Simulation summary

Within r²SCAN+rVV10, monoclinic SnH3F9 (space group Cc) is found to have a V/N of 11.3 Å³ per atom.